Calculated properties

Within vdW-DF3-opt2, GeSnTe2 (space group Pm) is found to have a volume of the conventional unit cell of 130.8 Å³ and a number of formula units Z of 1. Within CHGNet 0.3.0 (machine-learned potential), BiLiNbO6Sc (space group Pm) is found to have a unit cell volume (10 atoms) of 140.4 Å³. Within r2SCAN+rVV10, Cu4MgY (space group F-43m) is found to have a volume of the unit cell of 364.0 Å³ and a number of formula units Z of 4. Within r2SCAN meta-GGA, CsRhSe2 (space group P-3m1) is found to have a conventional cell volume (Z = 1) of 103.5 Å³. AsO5Ta (space group P41212) was studied in r2SCAN meta-GGA, where its unit-cell volume (28 atoms) equals 436.8 Å³ and its volume per atom equals 15.60 Å³. FeMnPd9Pt (space group P3m1) was studied in DFT (PBEsol), where its unit-cell volume (12 atoms) equals 172.1 Å³. Within r2SCAN meta-GGA, HfTiAu6 (space group C2/m) is found to have a conventional cell volume of 280.8 Å³ and a number of atoms in the cell of 16. Within SevenNet-l3i5 (machine-learned potential), TiWNbC3 (space group P3m1) is found to have a unit cell volume of 63.90 Å³ and a number of formula units Z of 1. Within r2SCAN meta-GGA, Bi2CoFeO6 (space group P4mm) is found to have a unit cell volume (10 atoms) of 131.2 Å³ and a volume per atom of 13.12 Å³. Ta2VCAs (space group Cmcm) was studied in r2SCAN meta-GGA, where its unit-cell volume equals 276.8 Å³, its number of formula units Z equals 4 and its volume per atom equals 13.84 Å³. Within DFT (PBE), Cs2AgSbCl6 double perovskite (space group Fm-3m) is found to have a unit cell volume of 1285 Å³, a number of formula units Z of 4 and a volume per atom of 32.13 Å³. Pb2Hg2Se3Te (space group P3m1) was studied in HSE06 hybrid DFT, where its unit cell volume equals 284.7 Å³, its number of formula units Z equals 1 and its volume per atom equals 35.58 Å³. Within PET-OMAD-S (machine-learned potential), CuGa2Pd (space group P4/mmm) is found to have a unit cell volume (Z = 1) of 55.09 Å³. Within r2SCAN meta-GGA, CoPb4Pd4Zr4 (space group P-42m) is found to have a unit cell volume of 270.7 Å³, a number of formula units Z of 1 and a volume per atom of 20.82 Å³. Within r2SCAN meta-GGA, T-La2CuO4 (space group I4/mmm) is found to have a unit cell volume of 188.4 Å³, a number of atoms in the cell of 14 and a volume per atom of 13.46 Å³. Within PET-MAD-S 1.6 (machine-learned potential), Sn3Ge5 (space group P-4m2) is found to have a unit cell volume (8 atoms) of 220.1 Å³ and a volume per atom of 27.52 Å³. α-CN2Sr was studied in r2SCAN meta-GGA, where its unit cell volume (16 atoms) equals 266.7 Å³. Al3CoCu2LiScTa (space group Pm) was studied in DFT (PBEsol), where its unit cell volume (Z = 1) equals 133.6 Å³ and its volume per atom equals 14.84 Å³. Within MACE-MPA-0 (machine-learned potential), LaO3Y (space group P-3m1) is found to have a unit cell volume (Z = 2) of 152.2 Å³ and a volume per atom of 15.22 Å³. Within r2SCAN meta-GGA, BiO2ScSe (space group Cmcm) is found to have a volume of the unit cell (Z = 4) of 339.2 Å³. TaW3S8 (space group P-6m2) was studied in optB88-vdW, where its unit-cell volume (12 atoms) equals 225.1 Å³ and its volume per atom equals 18.76 Å³. C3TaTiV (space group I4mm) was studied in DFT (PBEsol), where its cell volume V equals 119.3 Å³, its number of formula units Z equals 2 and its volume per atom equals 9.941 Å³. Within PET-OMat-S (machine-learned potential), HfPtSi (space group Pnma) is found to have a unit cell volume (Z = 4) of 194.4 Å³ and a volume per atom of 16.20 Å³. Within r2SCAN+rVV10, Zr3WN6 (space group Ia-3) is found to have a volume of the unit cell of 992.8 Å³, a number of formula units Z of 8 and a volume per atom of 12.41 Å³. Within r2SCAN+U, Cu3HfO11Ta3 (space group Cc) is found to have a volume of the conventional unit cell (Z = 4) of 859.0 Å³. Within PET-OMat-S (machine-learned potential), La2Ni2O5 (space group C2/c) is found to have a unit-cell volume (36 atoms) of 472.9 Å³ and a volume per atom of 13.14 Å³. Within DFT (PBE), H2NbO6Sb (space group R-3) is found to have a cell volume (hexagonal axes, Z = 3) of 273.8 Å³. Within HSEsol, Pb2S6Sn3Zn (space group C2/m) is found to have a unit cell volume (24 atoms) of 561.3 Å³. Within r2SCAN meta-GGA, O6PbSb2 (space group Pmma) is found to have a unit cell volume of 244.3 Å³ and a number of formula units Z of 2. Within revTPSS, inverse perovskite Ba3PbO (space group Pm-3m) is found to have a unit cell volume of 163.4 Å³, a number of formula units Z of 1 and a volume per atom of 32.69 Å³. NbP (space group I41md) was studied in DFT (PBE), where its unit cell volume equals 129.2 Å³ and its number of atoms in the cell equals 8. Within DFT (PBEsol), B2FeMn (space group Pmn21) is found to have a conventional cell volume (Z = 2) of 63.24 Å³.